{"compound": "tetragonal SrPdRuGe2", "space_group": "I-4m2", "method": "AM05", "volume [A^3/atom]": 18.8}
{"compound": "orthorhombic Ag2ZnSnTe2S2", "space_group": "Fmm2", "system": "for T = 300 K", "method": "r2SCAN+rVV10", "κ_lat [W m⁻¹ K⁻¹]": 1.1, "κ_lat without phonon-isotope scattering [W m⁻¹ K⁻¹]": 1.1, "polycrystalline lattice thermal conductivity (100 nm grain size) [W m⁻¹ K⁻¹]": 0.89, "phonon thermal diffusivity [mm²/s]": 0.74, "ρc_v [MJ/(m³ K)]": 1.47, "heat-capacity-weighted anharmonic phonon linewidth as a percentage of frequency": 4.2}
{"compound": "monoclinic La4PdAl", "space_group": "P21/m", "method": "r2SCAN", "intensity reflection coefficient at 450 nm [%]": 56, "intensity reflection coefficient at 550 nm [%]": 64, "intensity reflection coefficient at 633 nm [%]": 65, "intensity reflection coefficient at 650 nm [%]": 65}
{"compound": "monoclinic Sr3PdIrO6", "space_group": "C2/c", "system": "(110) slab, terminated by Pd over O, from the bulk band edges", "method": "r2SCAN", "surface electron affinity (EA) [eV]": 3.59}
{"compound": "inverse Heusler Mn2FeAl", "method": "MACE-MPA-0 (machine-learned potential)", "B0 [GPa]": 127}
{"compound": "MgZnHfO4", "space_group": "Imma", "method": "WC", "remark": "doubtful: it includes the strain energy of another functional's geometry", "E_f [eV atom⁻¹]": -2.77}
{"compound": "tetragonal TiRh", "space_group": "P4/mmm", "method": "r2SCAN", "free-carrier plasma energy without interband screening [eV]": 5.44, "unscreened plasma energy (minimum over polarisation directions) [eV]": 4.88, "lowest volume plasmon energy Ep [eV]": 11.86, "plasmonic quality factor −ε1/ε2 at 633 nm": 0.04, "αs (opaque sample) [%]": 41, "luminous transmittance T_lum for a 10 nm thin film [%]": 25}
{"compound": "monoclinic La6PtTe5", "space_group": "C2/m", "method": "r2SCAN+rVV10", "density of states at the Fermi level [per eV per atom]": 0.47}